DFT results

Zn2SrAs2 (P-3m1, #164) / LDA / cell volume: 105.2 Å³ / number of formula units Z: 1
Pt4CuAu4Hg3 (P3m1) / r2SCAN / cell volume: 204.1 Å³ / number of atoms in the cell: 12
HgZnSe2 (I-42d) / HSE06 / cell volume: 416.7 Å³ / number of formula units Z: 4 / volume per atom: 26.05 Å³
CuCa2H6 (I4/mmm, #139) / r2SCAN / cell volume (18 atoms): 169.2 Å³
Pd5MnMg4 (P4/mmm, #123) / PBEsol (remark: not the ground state) / cell volume (Z = 1): 152.8 Å³ / volume per atom: 15.28 Å³
Rh2MoTi3 (P-3m1, #164) / PBEsol / cell volume (12 atoms): 174.7 Å³
SbO2 (Fm-3m) / LAK / cell volume (12 atoms): 146.6 Å³
Bi8Te9 (R-3m, #166) / PET-OMAD-S+D3(BJ) (machine-learned potential) / cell volume (hexagonal axes): 1612 Å³ / number of atoms in the cell: 51
famatinite Cu3SbS4 / r2SCAN / cell volume: 309.9 Å³ / number of atoms in the cell: 16
TiSiGe (Fdd2, #43) / PET-OMat-S (machine-learned potential) / cell volume: 363.9 Å³ / number of formula units Z: 8
zinc telluride (ZnTe) / r2SCAN / cell volume (8 atoms): 228.5 Å³
W9Hg2O27 (Cm, #8) / HSE06 / cell volume (Z = 4): 2186 Å³ / volume per atom: 14.38 Å³
CaFe2O4-type LiFeTiO4 (Pnma) / r2SCAN+U / cell volume (28 atoms): 283.9 Å³
Sr5S4Te (I4/m) / PBEsol / cell volume: 570.0 Å³ / number of atoms in the cell: 20
BaRuSn3 (I4mm) / r2SCAN / cell volume: 269.1 Å³ / number of formula units Z: 2
GaInAs2 (R3m, #160) / PBEsol / cell volume (hexagonal axes): 610.0 Å³ / number of formula units Z: 6 / volume per atom: 25.41 Å³